At the r²SCAN+rVV10 level, C26H48Cl2P2Pd (space group P1) shows a shear elastic modulus of 5.6 GPa, an elastic modulus (E) of 14.6 GPa, a negative ratio of transverse to axial strain of 0.30, a ρ_calc of 1.50 g/cm³, a bulk modulus of elasticity of 12.3 GPa and a Ranganathan–Ostoja-Starzewski anisotropy index of 0.60.

According to DFT-r2SCAN, AuCsCu5P2 (space group P4/mmm) has a shear elastic modulus of 18 GPa and an elastic modulus (E) of 47 GPa.

At the DFT-r2SCAN level, InS3Y (space group Pnma) shows a shear elastic modulus of 37 GPa and an elastic modulus (E) of 97 GPa.

According to DFT-r2SCAN, GaHf6Sn (space group Pm-3) has a shear elastic modulus of 60.0 GPa, an elastic modulus (E) of 153 GPa, a negative ratio of transverse to axial strain of 0.28, a ρ_calc of 12.5 g/cm³, a bulk modulus of elasticity of 116 GPa and a Ranganathan–Ostoja-Starzewski anisotropy index of 0.53.

At the DFT-r2SCAN level, Ca3AuGe3 (space group C2/m) shows a shear elastic modulus of 40.5 GPa, an elastic modulus (E) of 97.7 GPa, a negative ratio of transverse to axial strain of 0.21, a ρ_calc of 5.47 g/cm³, a bulk modulus of elasticity of 54.2 GPa and a Ranganathan–Ostoja-Starzewski anisotropy index of 0.20.

According to DFT-r2SCAN, Nb2Te2Se (space group C2/m) has a shear elastic modulus of 37.8 GPa, an elastic modulus (E) of 90.7 GPa, a negative ratio of transverse to axial strain of 0.20, a ρ_calc of 7.30 g/cm³, a bulk modulus of elasticity of 38.9 GPa and a Ranganathan–Ostoja-Starzewski anisotropy index of 2.2.

At the DFT-r2SCAN level, Al3Fe2Ni (space group Pmmm) shows a shear elastic modulus of 77.4 GPa, an elastic modulus (E) of 195 GPa, a negative ratio of transverse to axial strain of 0.26, a ρ_calc of 5.61 g/cm³, a bulk modulus of elasticity of 131 GPa and a Ranganathan–Ostoja-Starzewski anisotropy index of 2.7.

According to r²SCAN+rVV10, AgGaP2S6 (space group Pbca) has a shear elastic modulus of 13 GPa and an elastic modulus (E) of 32 GPa.

Experiment gives K2LiBO3 (C2) a density of 2.5 g/cm³ (single crystal, calculated from the measured cell, X-ray diffraction). According to DFT-r2SCAN, K2LiBO3 (space group C2) has a shear elastic modulus of 20.2 GPa, an elastic modulus (E) of 53.4 GPa, a negative ratio of transverse to axial strain of 0.32, a ρ_calc of 2.53 g/cm³, a bulk modulus of elasticity of 47.6 GPa and a Ranganathan–Ostoja-Starzewski anisotropy index of 0.84.

At the r²SCAN+rVV10 level, As2La6S3Te (space group C2/m) shows a shear elastic modulus of 42.0 GPa, an elastic modulus (E) of 106 GPa, a negative ratio of transverse to axial strain of 0.27, a ρ_calc of 5.97 g/cm³, a bulk modulus of elasticity of 76.1 GPa and a Ranganathan–Ostoja-Starzewski anisotropy index of 1.7.

Experiment gives O2Ta (tetragonal, P42/mnm) a density of 10 g/cm³ (298 K). At the DFT-r2SCAN level, O2Ta (space group I41/a) shows a shear elastic modulus of 102 GPa, an elastic modulus (E) of 272 GPa, a negative ratio of transverse to axial strain of 0.33, a ρ_calc of 10.1 g/cm³, a bulk modulus of elasticity of 263 GPa and a Ranganathan–Ostoja-Starzewski anisotropy index of 0.59.

According to r²SCAN+U, O6ScV2 (space group Cm) has a shear elastic modulus of 32.6 GPa, an elastic modulus (E) of 79.4 GPa, a negative ratio of transverse to axial strain of 0.22, a ρ_calc of 3.35 g/cm³, a bulk modulus of elasticity of 30.3 GPa and a Ranganathan–Ostoja-Starzewski anisotropy index of 5.2.

At the r²SCAN+rVV10 level, Sn6Te5Se (space group C2/m) shows a shear elastic modulus of 31.1 GPa, an elastic modulus (E) of 76.7 GPa, a negative ratio of transverse to axial strain of 0.23, a ρ_calc of 6.41 g/cm³, a bulk modulus of elasticity of 47.7 GPa and a Ranganathan–Ostoja-Starzewski anisotropy index of 2.4.

According to DFT-r2SCAN, AlMo2Ti3 (space group P4/mmm) has a shear elastic modulus of 37.6 GPa, an elastic modulus (E) of 104 GPa, a negative ratio of transverse to axial strain of 0.39, a ρ_calc of 6.27 g/cm³, a bulk modulus of elasticity of 151 GPa and a Ranganathan–Ostoja-Starzewski anisotropy index of 1.9.

At the DFT-r2SCAN level, B2NiTi2 (space group Cmmm) shows a shear elastic modulus of 151 GPa, an elastic modulus (E) of 366 GPa, a negative ratio of transverse to axial strain of 0.21, a ρ_calc of 5.59 g/cm³, a bulk modulus of elasticity of 213 GPa and a Ranganathan–Ostoja-Starzewski anisotropy index of 0.32.

At the r²SCAN+rVV10 level, RbPd2Te3 (space group R-3m) shows a shear elastic modulus of 12.8 GPa, an elastic modulus (E) of 32.9 GPa, a negative ratio of transverse to axial strain of 0.29, a ρ_calc of 6.18 g/cm³, a bulk modulus of elasticity of 23.0 GPa and a Ranganathan–Ostoja-Starzewski anisotropy index of 1.2.

According to DFT-r2SCAN, Sr2MgRhO6 (space group I4/m) has a shear elastic modulus of 53.2 GPa, an elastic modulus (E) of 142 GPa, a negative ratio of transverse to axial strain of 0.33, a ρ_calc of 5.45 g/cm³, a bulk modulus of elasticity of 139 GPa and a Ranganathan–Ostoja-Starzewski anisotropy index of 0.48.

At the DFT-r2SCAN level, Al4Sc4Y5 (space group C2/m) shows a shear elastic modulus of 32.8 GPa, an elastic modulus (E) of 83.1 GPa, a negative ratio of transverse to axial strain of 0.27, a ρ_calc of 3.68 g/cm³, a bulk modulus of elasticity of 58.8 GPa and a Ranganathan–Ostoja-Starzewski anisotropy index of 1.5.

At the r²SCAN+rVV10 level, Cu2InGaTe4 (space group I-4) shows a shear elastic modulus of 24.4 GPa, an elastic modulus (E) of 63.8 GPa, a negative ratio of transverse to axial strain of 0.31, a ρ_calc of 6.02 g/cm³, a bulk modulus of elasticity of 54.8 GPa and a Ranganathan–Ostoja-Starzewski anisotropy index of 0.74.

According to DFT-r2SCAN, HfN2Ti2 (space group Immm) has a shear elastic modulus of 142 GPa and an elastic modulus (E) of 348 GPa.

At the DFT-r2SCAN level, CoGa2 (space group P4/mmm) shows a shear elastic modulus of 72 GPa and an elastic modulus (E) of 182 GPa.

At the DFT-r2SCAN level, CaLa2P6Ru6 (space group Immm) shows a shear elastic modulus of 66.6 GPa, an elastic modulus (E) of 166 GPa, a negative ratio of transverse to axial strain of 0.24, a ρ_calc of 7.05 g/cm³, a bulk modulus of elasticity of 88.7 GPa and a Ranganathan–Ostoja-Starzewski anisotropy index of 2.0.

At the DFT-r2SCAN level, Er2IrOs3 (space group P63/mmc) shows a shear elastic modulus of 71 GPa and an elastic modulus (E) of 194 GPa.

Experiment gives Zr0.5Nb0.5C (alloy, Fm-3m) a Young's modulus of 451 GPa (before irradiation). According to DFT-r2SCAN, C2NbZr (space group P63/mmc) has a shear elastic modulus of 118 GPa and an elastic modulus (E) of 309 GPa.

At the DFT-r2SCAN level, MnSiTa (space group P-62m) shows a shear elastic modulus of 113 GPa, an elastic modulus (E) of 276 GPa, a negative ratio of transverse to axial strain of 0.23, a ρ_calc of 10.4 g/cm³, a bulk modulus of elasticity of 170 GPa and a Ranganathan–Ostoja-Starzewski anisotropy index of 1.0.

At the DFT-r2SCAN level, CoNbP (space group Pnma) shows a shear elastic modulus of 131 GPa, an elastic modulus (E) of 333 GPa, a negative ratio of transverse to axial strain of 0.28, a ρ_calc of 7.99 g/cm³, a bulk modulus of elasticity of 247 GPa and a Ranganathan–Ostoja-Starzewski anisotropy index of 0.13.

According to r²SCAN+rVV10, AgGa2Se4 (space group P-42m) has a shear elastic modulus of 13.7 GPa, an elastic modulus (E) of 37.1 GPa, a negative ratio of transverse to axial strain of 0.36, a ρ_calc of 5.37 g/cm³, a bulk modulus of elasticity of 42.3 GPa and a Ranganathan–Ostoja-Starzewski anisotropy index of 1.2.

Measurements on Rb2Ge2S5 (monoclinic) find a density of 3.11 g/cm³ (calculated from lattice parameters, X-ray). At the r²SCAN+rVV10 level, Rb2Ge2S5 (space group C2/c) shows a shear elastic modulus of 7.8 GPa, an elastic modulus (E) of 20.2 GPa, a negative ratio of transverse to axial strain of 0.30, a ρ_calc of 3.09 g/cm³, a bulk modulus of elasticity of 16.3 GPa and a Ranganathan–Ostoja-Starzewski anisotropy index of 0.58.

According to DFT-r2SCAN, C2CsKPd (space group P3m1) has a shear elastic modulus of 12 GPa and an elastic modulus (E) of 32 GPa.

At the DFT-r2SCAN level, GaPd2Sm (space group Pnma) shows a shear elastic modulus of 35.5 GPa, an elastic modulus (E) of 96.4 GPa, a negative ratio of transverse to axial strain of 0.36, a ρ_calc of 9.60 g/cm³, a bulk modulus of elasticity of 112 GPa and a Ranganathan–Ostoja-Starzewski anisotropy index of 0.47.

At the DFT-r2SCAN level, Au2OSc4 (space group I4/mmm) shows a shear elastic modulus of 23.0 GPa, an elastic modulus (E) of 64.5 GPa, a negative ratio of transverse to axial strain of 0.40, a ρ_calc of 7.56 g/cm³, a bulk modulus of elasticity of 110 GPa and a Ranganathan–Ostoja-Starzewski anisotropy index of 3.3.

At the r²SCAN+rVV10 level, PSbSe2Y4 (space group P2/m) shows a shear elastic modulus of 50.2 GPa, an elastic modulus (E) of 124 GPa, a negative ratio of transverse to axial strain of 0.24, a ρ_calc of 5.54 g/cm³, a bulk modulus of elasticity of 79.6 GPa and a Ranganathan–Ostoja-Starzewski anisotropy index of 0.93.